Calculated properties

formula & space group & system & theory & remark & result \\
\hline
SnWO4 & P213 & (201) surface & r2SCAN+U+rVV10 & - & surface energy per unit area 0.41 J m-2 \\
SrNbV$_{2}$O$_{8}$ & P$\bar{3}$m1, no. 164 & - & r2SCAN+U & - & mean Bader effective charge Q$_{B}$ of Sr 1.70 e; mean Bader effective charge Q$_{B}$ of Nb 2.81 e; mean Bader effective charge Q$_{B}$ of V 2.24 e; mean Bader effective charge Q$_{B}$ of O -1.12 e \\
AgMnO3 & P-1 & - & r2SCAN+U & - & d ln M/d ln V 0.57; K 141 GPa \\
Rb$_{2}$CoFeS$_{4}$ & Fddd, no. 70 & absolute temperature 300 K & r2SCAN+rVV10 & These force constants put the top of the spectrum at 394 cm⁻¹, where frozen waves give 440, so the fit is doubtful & phonon frequency below which 50% of the heat is carried 46 cm-1; phonon frequency below which 90% of the heat is carried 185 cm-1 \\
In2BrCl & Amm2 & - & r2SCAN with spin–orbit coupling & - & spin splitting of the valence band 50 meV; spin-orbit-induced spin splitting in the conduction band 5 meV \\
Y2FePt3Si4 & P-4m2 & - & DFT (r2SCAN) & - & lattice parameter a 4.068 Å; c 9.980 Å; density ρ 9.363 g/cm^3; average nearest-neighbor distance 2.547 Å \\
NbCuNi & Pma2, no. 28 & (2+2) SL & DFT-PBEsol & - & formation energy from the elements -0.05 eV per atom \\
AgAu$_{5}$Zn$_{8}$ & I$\bar{4}$, no. 82 & - & DFT (r2SCAN) & - & EFG asymmetry (Ag) 0.00 \\
Nb$_{3}$Fe$_{2}$Pd & Fd$\bar{3}$m, no. 227 & - & DFT-PBEsol & - & density ρ 9.25 g/cm^3; formation energy ΔE$_{cp}$ relative to the most competing phases 200 meV/atom; Fermi-level density of states 0.99 per eV per atom \\
CoInTiSe$_{3}$ & P2$_{1}$/m, no. 11 & - & DFT (r2SCAN) & - & per-atom electron population of the occupied Co(3d) states 7.7; centroid of the occupied Co 3d PDOS (E$_{VBM}$ = 0) -2.37 eV; per-atom electron population of the occupied In(5s) states 1.8; centroid of the occupied In 5s PDOS (E$_{VBM}$ = 0) -3.50 eV; per-atom electron population of the occupied In(5p) states 1.1; per-atom electron population of the occupied Ti(3d) states 2.8 \\
Ag8SiSe6 & Pmn21 & - & DFT (r2SCAN) & - & formation energy from the elements -0.25 eV per atom \\
Y$_{8}$Si$_{11}$ & Imm2, no. 44 & dilute B-for-Si substitution & DFT (r2SCAN) & - & solution energy at the solubility limit 0.58 eV; relaxation volume ΔV$_{rel}$ -8.3 Å³ per solute atom \\
Ca$_{3}$CuSn$_{3}$ & C2/m, no. 12 & - & DFT (r2SCAN) & - & formation energy from the elements -0.64 eV per atom \\
KMoO$_{3}$ & Pm$\bar{3}$m, no. 221 & - & DFT (r2SCAN) & with most of the surface rearranged & area-weighted mean surface energy from the Wulff construction 0.92 J m-2; ECS flatness 1; equilibrium crystal shape (ECS) elongation 1; sphericity Ψ of the equilibrium particle shape 0.96; formation energy of a 5-nanometer particle -2.146 eV per atom \\
La$_{3}$MgGaSe$_{7}$ & P6$_{3}$, no. 173 & - & r2SCAN+rVV10 & - & Ga–Se nearest-neighbor distance 2.37 Å; Mg–Se nearest-neighbor distance 2.71 Å; La–Se nearest-neighbor distance 2.98 Å \\
orthorhombic NaClO4 & Cmcm & electrons & HSE06 with spin–orbit coupling & - & 600 K Seebeck coefficient when doped to 1e+18 carriers per cubic centimeter -513 uV/K; 600 K Seebeck coefficient when doped to 1e+19 carriers per cubic centimeter -316 uV/K; 600 K Seebeck coefficient when doped to 1e+20 carriers per cubic centimeter -138 uV/K \\
Pb$_{5}$CuBr$_{12}$ & C2/m, no. 12 & - & r2SCAN+U+rVV10 & - & θ$_{CW}$ -0.068 K \\
sarabauite CaSb$_{10}$O$_{10}$S$_{6}$ & - & - & DFT (r2SCAN) & - & elastic tensor component C$_{11}$ 49.4 GPa; elastic tensor component C$_{12}$ 15.5 GPa; elastic tensor component C$_{13}$ 22.3 GPa; elastic tensor component C$_{22}$ 58.4 GPa; elastic tensor component C$_{23}$ 12.5 GPa; elastic tensor component C$_{33}$ 40.6 GPa \\
Cu$_{2}$AlBS$_{4}$ & I$\bar{4}$, no. 82 & - & hybrid DFT (HSE06) & - & lattice parameter a 5.167 Å; c 9.806 Å; density ρ 3.718 g/cm^3; average nearest-neighbor distance 2.074 Å; d$_{min}$(Cu–first shell) 2.292 Å; longest Cu–neighbour distance in the first coordination sphere 2.350 Å \\
Sr$_{2}$AgTe$_{3}$ & Cmcm, no. 63 & - & r2SCAN+rVV10 & - & Ag–Te nearest-neighbor distance 2.79 Å; Sr–Te nearest-neighbor distance 3.25 Å \\
CaZnPtGe$_{2}$ & I$\bar{4}$m2, no. 119 & Cd-for-Ca substitution, 1 out of 5 & DFT (r2SCAN) & - & substitutional energy 2.90 eV \\
Cr$_{2}$Ni$_{13}$ & P$\bar{1}$, no. 2 & - & DFT (r2SCAN) & - & density of electronic states at ε$_{F}$ 1.16 per eV per atom \\
Mn$_{2}$V$_{3}$O$_{8}$ & C2/m, no. 12 & absolute temperature 600 K & r2SCAN+U & - & lattice thermal conductivity 3.0 W/mK; κ$_{L}$ (isotopically pure) 3.0 W/mK; κ$_{L}$ at 100 nm grain size 2.6 W/mK; lattice thermal diffusivity 0.87 mm²/s; ρc_v 3.49 MJ/(m³ K); heat-capacity-weighted mean anharmonic linewidth relative to frequency (%) 7.3 \\
Fm$\bar{3}$m Cu(110) covered by P6/mmm NbAu$_{2}$(10$\bar{1}$0), lattice match 4 & - & - & r2SCAN+rVV10 & - & work of separation (WoS) 3.65 J m-2; shortest interfacial contact distance 2.43 Å; contact potential difference Φ(NbAu$_{2}$) − Φ(Cu) -0.446 eV \\